Hf0.55Lu0.34Al0.11O1.78 glass was studied in r2SCAN+rVV10 (remark: a learned potential made the glass), where its Cahill-Pohl minimum thermal conductivity at 300 K equals 0.87 W m-1 K-1, its high-temperature limit of the Cahill-Pohl minimum thermal conductivity equals 0.96 W m-1 K-1, its longitudinal wave velocity equals 4.67 km/s and its transverse sound speed cT equals 2.44 km/s. Within r2SCAN+rVV10, Si0.45B0.32Al0.23O1.72 glass (remark: a learned potential made the glass; the cells have voids) is found to have a Cahill-Pohl minimum thermal conductivity at 300 K of 1.0 W m-1 K-1, a high-temperature limit of the Cahill-Pohl minimum thermal conductivity of 1.1 W m-1 K-1, a longitudinal wave velocity of 5.32 km/s and a transverse sound speed cT of 3.22 km/s. La0.5Ti0.5O1.75 glass was studied in r2SCAN+rVV10 (remark: a learned potential made the glass), where its Cahill-Pohl minimum thermal conductivity at 300 K equals 0.89 W m-1 K-1, its high-temperature limit of the Cahill-Pohl minimum thermal conductivity equals 0.99 W m-1 K-1, its longitudinal wave velocity equals 5.12 km/s and its transverse sound speed cT equals 2.60 km/s. amorphous Nb39Si37Ge24 oxide was studied in r2SCAN+rVV10 (remark: a learned potential made the glass; the cells have voids), where its Cahill-Pohl minimum thermal conductivity at 300 K equals 0.79 W m-1 K-1, its high-temperature limit of the Cahill-Pohl minimum thermal conductivity equals 0.85 W m-1 K-1, its longitudinal wave velocity equals 4.45 km/s and its transverse sound speed cT equals 2.60 km/s.